HfGeTe$_4$ (No. 36), temperature: 600, bands: hse06, carriers: holes, doping: 19; derived from strained cells' stresses (r2SCAN+rVV10); longitudinal speed of sound 2.8 km/s